Calculated properties

Compound	Symmetry	Theory	Result
Au₈Mg₃	C2/m, no. 12	r²SCAN	unit cell volume (Z = 2) 380.5 Å³
Ca₃N₆TiZr₂	C2/m, no. 12	GGA-PBEsol	cell volume 298.6 Å³; number of formula units Z 2
Mg₃Sr	P6₃/mmc, no. 194	r²SCAN	volume of the conventional unit cell (8 atoms) 240.8 Å³; volume per atom 30.10 Å³
GeHfO₆Sr₂	I4/m, no. 87	r²SCAN	conventional cell volume (20 atoms) 246.0 Å³
LaNO₂Ti	Pmma, no. 51	GGA-PBE	cell volume V (10 atoms) 125.0 Å³; volume per atom 12.50 Å³
H2B2P2O7	P21212	r²SCAN	volume of the unit cell 277.4 Å³; number of atoms in the cell 26
CoTm₂Y	Pnma, no. 62	r²SCAN	conventional cell volume (Z = 4) 393.0 Å³
CuInTe₂	I4̄2d, no. 122	HSEsol	unit cell volume 470.9 Å³; number of formula units Z 4
LiO₆Sc₂Ta	R3, no. 146	r²SCAN	cell volume (hexagonal axes) 345.8 Å³; number of formula units Z 3
F₂NiO₃V	Cmcm, no. 63	PBE+U	cell volume V (28 atoms) 344.7 Å³
Al₂RhRu₂Ti	P4mm, no. 99	GGA-PBEsol	unit cell volume 81.58 Å³; number of formula units Z 1; volume per atom 13.60 Å³
ordered Sc₀.₇₅Ga₀.₂₅N	I4/mmm, no. 139	GGA-PBEsol	unit cell volume 172.7 Å³; number of atoms in the cell 16
HfMg₂O₄	C2/m, no. 12	GGA-PBEsol	unit cell volume (14 atoms) 177.2 Å³
HfMg₃O₈Zn₃	C2/m, no. 12	r²SCAN	cell volume V (30 atoms) 317.4 Å³
Au₂CaGaMg	I4̄m2, no. 119	PBEsol+D3	cell volume V (Z = 2) 203.2 Å³
RbTlSe	P4/nmm	r²SCAN+rVV10	cell volume (Z = 2) 208.0 Å³